Q: What does r2SCAN give for Ag₂K (space group Imma)?
A: The cell volume (12 atoms) is 318.1 Å³.

Task: estimate the r2SCAN result for TaSb₂ (space group C2/m).
Answer: cell volume 272.9 Å³, number of formula units Z 4 and volume per atom 22.74 Å³

Q: What does PET-OMat-S (machine-learned potential) give for CsUHfTe5 (space group Pmma)?
A: The cell volume is 586.0 Å³ and the number of formula units Z is 2.

Task: estimate the SevenNet-0 (machine-learned potential) result for Zr₂HfBa₃O₉ (space group P4/mmm).
Answer: cell volume (15 atoms) 228.2 Å³ and volume per atom 15.21 Å³

Task: estimate the rev-vdW-DF2 result for TiMnO₂Br₂ (space group Pmm2).
Answer: cell volume 111.9 Å³, number of atoms in the cell 6 and volume per atom 18.65 Å³

Task: estimate the r²SCAN+rVV10 result for B₂AsP (space group P4̄m2).
Answer: cell volume 50.32 Å³ and number of atoms in the cell 4

Task: estimate the revTPSS result for Ba (space group P63/mmc).
Answer: cell volume 250.2 Å³, number of atoms in the cell 4 and volume per atom 62.55 Å³

Task: estimate the r2SCAN result for Ag₇NiO₂ (space group R3̄m).
Answer: cell volume (hexagonal axes, 30 atoms) 446.4 Å³

Task: estimate the r²SCAN+rVV10 result for CsIBr (space group I4/mmm).
Answer: cell volume (Z = 4) 564.4 Å³ and volume per atom 47.03 Å³

Task: estimate the PET-MAD-S 1.6+D3(BJ) (machine-learned potential) result for B4Te3SeS4 (space group P1).
Answer: cell volume 310.1 Å³, number of atoms in the cell 12 and volume per atom 25.84 Å³

Task: estimate the HSE06 result for YRh3Ga2 (space group P6/mmm).
Answer: cell volume 100.8 Å³ and number of atoms in the cell 6

Task: estimate the r²SCAN+rVV10 result for K2TlTaS4 (space group Ama2).
Answer: cell volume (32 atoms) 899.5 Å³

Task: estimate the r2SCAN result for Ga₈Au₃Y₃ (space group C2/m).
Answer: cell volume (28 atoms) 531.4 Å³

Task: estimate the PBE result for Cu₄BrCl₃ (space group P4̄3m).
Answer: cell volume 166.6 Å³ and number of atoms in the cell 8

Q: What does HSE06 give for CuIr (space group P4mm)?
A: The cell volume is 78.56 Å³ and the number of atoms in the cell is 6.

Task: estimate the PBEsol result for AlIn₃ScN₅ (space group R3m).
Answer: cell volume (hexagonal axes) 426.4 Å³ and number of atoms in the cell 30